{"formula": "MgAu2O4", "sg": "I41/a", "xc": "DFT (r2SCAN)", "volume of the unit cell [Å³]": 331.5, "number of atoms in the cell": 28, "volume per atom [Å³]": 11.84}